DFT results

PET-OMAD-S (machine-learned potential) predicts that InGa2AlAs4 (Cm, #8) has a unit cell volume of 385.6 Å³ and a number of formula units Z of 2.
PET-OMat-S (machine-learned potential) gives Nb6Pd7 (R-3m, #166) a unit cell volume (hexagonal axes, Z = 3) of 652.8 Å³.
DFT-r2SCAN predicts that CoPd2Pt (P4/mmm) has a unit cell volume (Z = 1) of 56.44 Å³.
DFT-PBEsol predicts that Na2Li4InSb (R-3m, #166) has a unit cell volume (hexagonal axes, 24 atoms) of 484.6 Å³ and a volume per atom of 20.19 Å³.
EAM (force field) gives NiAl (R-3m, #166) a unit cell volume (hexagonal axes) of 73.42 Å³ and a number of formula units Z of 3.
r2SCAN+rVV10 gives Cs2TlP7 (Cc) a unit cell volume (Z = 4) of 1238 Å³.
DFT-r2SCAN gives Ag3Ga2Al (Pmmn) a unit cell volume of 200.6 Å³ and a number of atoms in the cell of 12.
SevenNet-0 (machine-learned potential) gives Li4CaCdGe2 (R-3m, #166) a unit cell volume (hexagonal axes, 24 atoms) of 429.0 Å³ and a volume per atom of 17.88 Å³.
rVV10 predicts that AsS2 (C2/m, #12) has a unit cell volume (24 atoms) of 534.8 Å³.
DFT-r2SCAN predicts that Mn5Co6As (Immm, #71) has a unit cell volume (24 atoms) of 277.7 Å³.
DFT-r2SCAN gives Na4Pa3NpN8 (R-3m, #166) a unit cell volume (hexagonal axes, Z = 3) of 739.2 Å³.
DFT-r2SCAN gives orthorhombic LaGaO3 (Pnma, #62) a unit cell volume (Z = 4) of 237.3 Å³.